Simulation summary

HSEsol run on rhombohedral AgLuS2 [R-3m] finished: unit cell volume (hexagonal axes, 12 atoms) = 241.7 Å³
PET-OMAD-S (machine-learned potential) run on tetragonal Ta2HfN [P4/nmm] finished: cell volume V (Z = 2) = 118.0 Å³
r²SCAN run on trigonal Al2CuCa2Si3 [P3m1] finished: cell volume = 165.9 Å³, number of atoms in the cell = 8, volume per atom = 20.74 Å³
PET-OMAD-S+D3(BJ) (machine-learned potential) run on monoclinic Sc3InO6 [Pm] finished: cell volume = 121.8 Å³, number of atoms in the cell = 10, volume per atom = 12.18 Å³
r²SCAN run on rhombohedral IrNaF6 [R-3] (remark: doubtful: two programs disagree under PBEsol) finished: unit-cell volume (hexagonal axes, 24 atoms) = 346.0 Å³
r²SCAN run on hexagonal Rh6HfSi4 [P-6m2] finished: unit cell volume = 154.0 Å³, number of atoms in the cell = 11
GGA-PBEsol run on monoclinic Ti3WSi2Ge2 [Pm] finished: unit cell volume = 120.5 Å³, number of formula units Z = 1
r2SCAN+D3(BJ) run on rhombohedral Sb4S3SeTe2 [R3m] finished: volume of the unit cell (hexagonal axes, 30 atoms) = 818.0 Å³
DFT-LDA run on GaCuS2 [P3m1] finished: volume of the conventional unit cell (4 atoms) = 65.16 Å³, volume per atom = 16.29 Å³
EAM (force field) run on monoclinic Ni2Pt3Co [P2/m] finished: cell volume (Z = 2) = 152.4 Å³
GGA-PBE run on tetragonal AlAg3 [I4/mmm] finished: cell volume V (8 atoms) = 136.8 Å³
MACE-MPA-0 (machine-learned potential) run on tetragonal CuMn4Hf5 [P4/mmm] finished: unit cell volume = 161.5 Å³, number of atoms in the cell = 10